Within r2SCAN+rVV10, Si<sub>24.3</sub>B<sub>12.5</sub>O<sub>55</sub>N<sub>8.2</sub> glass (remark: a learned potential made the glass; the cells have voids) is found to have a vibrational specific heat (harmonic, T = 100 K) of 0.259 J g⁻¹ K⁻¹, a vibrational specific heat (harmonic, T = 150 K) of 0.412 J g⁻¹ K⁻¹, a vibrational specific heat (harmonic, T = 200 K) of 0.546 J g⁻¹ K⁻¹, a vibrational specific heat (harmonic, T = 250 K) of 0.663 J g⁻¹ K⁻¹, a vibrational specific heat (harmonic, T = 300 K) of 0.763 J g⁻¹ K⁻¹ and a vibrational specific heat (harmonic, T = 400 K) of 0.922 J g⁻¹ K⁻¹.

Within r2SCAN+rVV10, amorphous Si87Mg13 oxynitride with 43% N (remark: a learned potential made the glass) is found to have a vibrational specific heat (harmonic, T = 100 K) of 0.217 J g⁻¹ K⁻¹, a vibrational specific heat (harmonic, T = 150 K) of 0.374 J g⁻¹ K⁻¹, a vibrational specific heat (harmonic, T = 200 K) of 0.512 J g⁻¹ K⁻¹, a vibrational specific heat (harmonic, T = 250 K) of 0.630 J g⁻¹ K⁻¹, a vibrational specific heat (harmonic, T = 300 K) of 0.729 J g⁻¹ K⁻¹ and a vibrational specific heat (harmonic, T = 400 K) of 0.877 J g⁻¹ K⁻¹.